First-principles data

[DFT-r2SCAN] Sr2NiB10 [Pbam]: interband contribution to ε2 at 3 eV = 7.5, interband contribution to ε2 at 5 eV = 4.6
[DFT-r2SCAN] SnGe14Si [P3m1], neutral missing germanium atom (site 3 of 14), supercell of 64 atoms: average outward displacement of the defect's nearest neighbors = -0.312 Å, maximum atomic displacement in the host lattice = 0.426 Å
[DFT-r2SCAN] Tb2OSeF2 [P6_3/m]: bulk modulus K = 100 GPa
[DFT-r2SCAN] AlHf4Si [I422]: density of states at the Fermi level = 0.62 per eV per atom